First-principles data

Q: What does DFT (r2SCAN) give for PaH2Te [Pmmn]?
A: The ratio of absorption cross-section to particle volume for a small sphere suspended in water at wavelengths of 400 to 700 nm is 5.2 μm²/μm³ and the ratio of absorption cross-section to particle volume for a small sphere suspended in water at wavelengths of 700 to 1350 nm is 2.0 μm²/μm³.

Q: What does DFT (r2SCAN) give for AlAu2Mg [P4/mmm, No. 123]?
A: The ratio of absorption cross-section to particle volume for a small sphere suspended in water at wavelengths of 400 to 700 nm is 7.9 μm²/μm³ and the ratio of absorption cross-section to particle volume for a small sphere suspended in water at wavelengths of 700 to 1350 nm is 2.3 μm²/μm³.

Task: estimate the DFT (r2SCAN) result for Sn2Ag5Ca [Immm, No. 71].
Answer: ratio of absorption cross-section to particle volume for a small sphere suspended in water at wavelengths of 400 to 700 nm 25 μm²/μm³ and ratio of absorption cross-section to particle volume for a small sphere suspended in water at wavelengths of 700 to 1350 nm 5.4 μm²/μm³

Task: estimate the DFT (r2SCAN) result for In2Ag [Fm-3m, No. 225].
Answer: ratio of absorption cross-section to particle volume for a small sphere suspended in water at wavelengths of 400 to 700 nm 6.5 μm²/μm³ and ratio of absorption cross-section to particle volume for a small sphere suspended in water at wavelengths of 700 to 1350 nm 2.9 μm²/μm³

Task: estimate the DFT (r2SCAN) result for Bi2NiZr3Hf3 [P-62m, No. 189].
Answer: ratio of absorption cross-section to particle volume for a small sphere suspended in water at wavelengths of 400 to 700 nm 14 μm²/μm³ and ratio of absorption cross-section to particle volume for a small sphere suspended in water at wavelengths of 700 to 1350 nm 4.6 μm²/μm³

Task: estimate the DFT (r2SCAN) result for HfMg14Ca [P-6m2, No. 187].
Answer: ratio of absorption cross-section to particle volume for a small sphere suspended in water at wavelengths of 400 to 700 nm 13 μm²/μm³ and ratio of absorption cross-section to particle volume for a small sphere suspended in water at wavelengths of 700 to 1350 nm 2.5 μm²/μm³

Task: estimate the DFT (r2SCAN) result for Cu2IrMg3Y3 [P-62m, No. 189].
Answer: ratio of absorption cross-section to particle volume for a small sphere suspended in water at wavelengths of 400 to 700 nm 24 μm²/μm³ and ratio of absorption cross-section to particle volume for a small sphere suspended in water at wavelengths of 700 to 1350 nm 5.8 μm²/μm³

Q: What does DFT (r2SCAN) give for Zn2Sc6CO [Fm-3m, No. 225]?
A: The ratio of absorption cross-section to particle volume for a small sphere suspended in water at wavelengths of 400 to 700 nm is 16 μm²/μm³ and the ratio of absorption cross-section to particle volume for a small sphere suspended in water at wavelengths of 700 to 1350 nm is 4.1 μm²/μm³.

Q: What does DFT (r2SCAN) give for Zn7Ga4Al [P-3m1]?
A: The ratio of absorption cross-section to particle volume for a small sphere suspended in water at wavelengths of 400 to 700 nm is 4.4 μm²/μm³ and the ratio of absorption cross-section to particle volume for a small sphere suspended in water at wavelengths of 700 to 1350 nm is 0.91 μm²/μm³.

Task: estimate the DFT (r2SCAN) result for AuCu6Pt [P4/mmm, No. 123].
Answer: ratio of absorption cross-section to particle volume for a small sphere suspended in water at wavelengths of 400 to 700 nm 21 μm²/μm³ and ratio of absorption cross-section to particle volume for a small sphere suspended in water at wavelengths of 700 to 1350 nm 3.5 μm²/μm³

Q: What does DFT (r2SCAN) give for HfTi2NiRh2Al3 [Amm2]?
A: The ratio of absorption cross-section to particle volume for a small sphere suspended in water at wavelengths of 400 to 700 nm is 12 μm²/μm³ and the ratio of absorption cross-section to particle volume for a small sphere suspended in water at wavelengths of 700 to 1350 nm is 3.7 μm²/μm³.

Q: What does DFT (r2SCAN) give for AgGa5Bi [P4/mmm]?
A: The ratio of absorption cross-section to particle volume for a small sphere suspended in water at wavelengths of 400 to 700 nm is 6.4 μm²/μm³ and the ratio of absorption cross-section to particle volume for a small sphere suspended in water at wavelengths of 700 to 1350 nm is 1.5 μm²/μm³.

Task: estimate the DFT (r2SCAN) result for In3CuIr2La3 [P-62m, No. 189].
Answer: ratio of absorption cross-section to particle volume for a small sphere suspended in water at wavelengths of 400 to 700 nm 15 μm²/μm³ and ratio of absorption cross-section to particle volume for a small sphere suspended in water at wavelengths of 700 to 1350 nm 5.2 μm²/μm³

Task: estimate the DFT (r2SCAN) result for TiNiB4 [P6/mmm].
Answer: ratio of absorption cross-section to particle volume for a small sphere suspended in water at wavelengths of 400 to 700 nm 16 μm²/μm³ and ratio of absorption cross-section to particle volume for a small sphere suspended in water at wavelengths of 700 to 1350 nm 5.6 μm²/μm³

Task: estimate the DFT (r2SCAN) result for Sc2Ni3Ru [P63/mmc].
Answer: ratio of absorption cross-section to particle volume for a small sphere suspended in water at wavelengths of 400 to 700 nm 12 μm²/μm³ and ratio of absorption cross-section to particle volume for a small sphere suspended in water at wavelengths of 700 to 1350 nm 4.2 μm²/μm³

Task: estimate the r²SCAN+rVV10 result for Ba4RhAuZn2 [P-6m2].
Answer: ratio of absorption cross-section to particle volume for a small sphere suspended in water at wavelengths of 400 to 700 nm 32 μm²/μm³ and ratio of absorption cross-section to particle volume for a small sphere suspended in water at wavelengths of 700 to 1350 nm 8.5 μm²/μm³

Task: estimate the DFT (r2SCAN) result for Ga3Ni2Sr [Cmcm, No. 63].
Answer: ratio of absorption cross-section to particle volume for a small sphere suspended in water at wavelengths of 400 to 700 nm 17 μm²/μm³ and ratio of absorption cross-section to particle volume for a small sphere suspended in water at wavelengths of 700 to 1350 nm 7.2 μm²/μm³

Task: estimate the DFT (r2SCAN) result for AlSr2Si2 [C2/m, No. 12].
Answer: ratio of absorption cross-section to particle volume for a small sphere suspended in water at wavelengths of 400 to 700 nm 13 μm²/μm³ and ratio of absorption cross-section to particle volume for a small sphere suspended in water at wavelengths of 700 to 1350 nm 9.6 μm²/μm³

Q: What does DFT (r2SCAN) give for Ga3Ta [Imm2, No. 44]?
A: The ratio of absorption cross-section to particle volume for a small sphere suspended in water at wavelengths of 400 to 700 nm is 9.2 μm²/μm³ and the ratio of absorption cross-section to particle volume for a small sphere suspended in water at wavelengths of 700 to 1350 nm is 5.6 μm²/μm³.

Task: estimate the DFT (r2SCAN) result for IrV2N [R-3m, No. 166].
Answer: ratio of absorption cross-section to particle volume for a small sphere suspended in water at wavelengths of 400 to 700 nm 9.4 μm²/μm³ and ratio of absorption cross-section to particle volume for a small sphere suspended in water at wavelengths of 700 to 1350 nm 3.0 μm²/μm³

Q: What does DFT (r2SCAN) give for CuPt4La2As3 [P-4m2, No. 115]?
A: The ratio of absorption cross-section to particle volume for a small sphere suspended in water at wavelengths of 400 to 700 nm is 15 μm²/μm³ and the ratio of absorption cross-section to particle volume for a small sphere suspended in water at wavelengths of 700 to 1350 nm is 7.3 μm²/μm³.

Q: What does r²SCAN+rVV10 give for Bi4Ag2Ba3 [C2/m, No. 12]?
A: The ratio of absorption cross-section to particle volume for a small sphere suspended in water at wavelengths of 400 to 700 nm is 14 μm²/μm³ and the ratio of absorption cross-section to particle volume for a small sphere suspended in water at wavelengths of 700 to 1350 nm is 6.0 μm²/μm³.

Q: What does DFT (r2SCAN) give for FeMn2Nb3 [P4/mmm, No. 123]?
A: The ratio of absorption cross-section to particle volume for a small sphere suspended in water at wavelengths of 400 to 700 nm is 8.0 μm²/μm³ and the ratio of absorption cross-section to particle volume for a small sphere suspended in water at wavelengths of 700 to 1350 nm is 2.9 μm²/μm³.

Q: What does DFT (r2SCAN) give for GaCuPt3 [C2/c, No. 15]?
A: The ratio of absorption cross-section to particle volume for a small sphere suspended in water at wavelengths of 400 to 700 nm is 19 μm²/μm³ and the ratio of absorption cross-section to particle volume for a small sphere suspended in water at wavelengths of 700 to 1350 nm is 4.8 μm²/μm³.